monoclinic La6S5Sn (space group C2/m) was studied in r2SCAN+rVV10, where its width of the photon-energy range with hyperbolic dispersion equals 0.00 eV and its average interband ε₂ between 800 and 2500 nm equals 9.9.